Calculated properties

Compound  Space group  Functional  Remark  Result
TiNiGa  P-62m  r²SCAN  -  unit cell volume 122.6 Å³; number of atoms in the cell 9
MgO$_3$Ti  P4mm  r²SCAN+rVV10  -  unit cell volume (5 atoms) 60.98 Å³
Cl$_2$Cu$_3$F$_6$Ge  C2/m  r²SCAN  -  unit cell volume 336.5 Å³; number of atoms in the cell 24
AlNb$_2$Ru$_4$Ti  R$\bar{3}$m  PET-OMat-S (machine-learned potential)  -  unit cell volume (hexagonal axes) 363.7 Å³; number of atoms in the cell 24
Al$_2$NbS$_8$Ta  Immm  GGA-PBEsol  -  unit cell volume (24 atoms) 464.3 Å³
As$_2$Cd$_2$CuO$_8$  P$\bar{1}$  MACE-MPA-0 (machine-learned potential)  -  unit cell volume 189.3 Å³; number of atoms in the cell 13
Cd$_5$Mg$_2$Se$_2$Te$_5$  R3m  r²SCAN  -  unit cell volume (hexagonal axes) 1375 Å³; number of atoms in the cell 42; volume per atom 32.74 Å³
1T-NbTe$_2$  P$\bar{3}$m1  r²SCAN+rVV10  -  unit cell volume 81.51 Å³; number of atoms in the cell 3
Ag$_2$CuNi$_3$Sn$_2$  Pmm2  SevenNet-l3i5 (machine-learned potential)  -  unit cell volume (Z = 1) 121.2 Å³
Br$_{16}$Ca$_5$GaPb$_2$  Cm  HSEsol  -  unit cell volume 1644 Å³; number of formula units Z 2
SnPbS2  P4/mmm  MACE-MPA-0 (machine-learned potential)  -  unit cell volume 104.6 Å³; number of atoms in the cell 4; volume per atom 26.16 Å³
HO$_3$V  P2$_1$/c  r²SCAN+U+rVV10  -  unit cell volume (40 atoms) 396.4 Å³
HgMgO$_2$  P3m1  r²SCAN+D4  -  unit cell volume (4 atoms) 57.19 Å³
Ge$_7$P$_{16}$Sn  Pm  r²SCAN  -  unit cell volume (24 atoms) 552.2 Å³
Cu9Sc5Se12  P2  r²SCAN+rVV10  -  unit cell volume (Z = 2) 1002 Å³
BaBr$_4$Mg$_2$S$_4$Sr$_3$  Amm2  r²SCAN  -  unit cell volume 774.7 Å³; number of formula units Z 2
HgS$_2$TeZn$_2$  P3m1  Stillinger-Weber (force field)  -  unit cell volume (12 atoms) 289.3 Å³
CoFeNiV  Pmmm  r²SCAN  doubtful  unit cell volume (Z = 1) 45.19 Å³
Mg2ZnAs2  Cmc21  GGA-PBE  -  unit cell volume (20 atoms) 405.6 Å³
stishovite (O$_2$Si)  -  optB88-vdW  -  unit cell volume (Z = 2) 47.66 Å³
BeCdP4Sn2  I-4  r²SCAN  -  unit cell volume 360.5 Å³; number of atoms in the cell 16
NiF2  Pbcn  HSE  -  unit cell volume (12 atoms) 132.8 Å³; volume per atom 11.07 Å³
CaLaYZn  I4/mmm  PET-OMat-S (machine-learned potential)  -  unit cell volume (16 atoms) 511.5 Å³
Pb3Hg3SeTe4S  Cm, #8  PET-OMAD-S (machine-learned potential)  -  unit cell volume (24 atoms) 788.2 Å³; volume per atom 32.84 Å³
CaCdCu$_4$O$_6$  Pmm2  GGA-PBEsol  -  unit cell volume 142.8 Å³; number of formula units Z 1
Al$_2$Sn  Immm  PET-OMAD-S (machine-learned potential)  -  unit cell volume (Z = 2) 119.7 Å³
Hf$_2$O$_7$Pb$_3$  I4/mmm  WC  -  unit cell volume 354.7 Å³; number of atoms in the cell 24
Ge$_5$HfNb$_2$Ta$_2$  R3m  r²SCAN  -  unit cell volume (hexagonal axes) 549.6 Å³; number of atoms in the cell 30
AsIn$_2$Sb  Pmm2  PET-MAD-S 1.6 (machine-learned potential)  -  unit cell volume 378.3 Å³; number of atoms in the cell 12
La$_2$PdRu  Amm2  HSE  -  unit cell volume (Z = 2) 195.7 Å³
Sr3Zr3Co2Ni2  Cm  PET-OMat-S (machine-learned potential)  -  unit cell volume 475.2 Å³; number of formula units Z 2; volume per atom 23.76 Å³
F$_4$KY  I4$_1$/amd  optB86b-vdW  -  unit cell volume 360.5 Å³; number of atoms in the cell 24